According to r²SCAN, Ge1 Se2 Sn1 [Imma, #74] has an energy per atom referenced to the R-3m atomic arrangement of 13.00 meV atom⁻¹.